Sr3LaAl8 (P3m1) was studied in r²SCAN, where its La-site Vzz equals 3.23 ×10²¹ V/m², its η of the EFG at La equals 0.00, its La quadrupolar coupling constant CQ (absolute value) equals 16.1 MHz and its highest zero-field quadrupole resonance frequency of the La nuclei equals 3.45 MHz.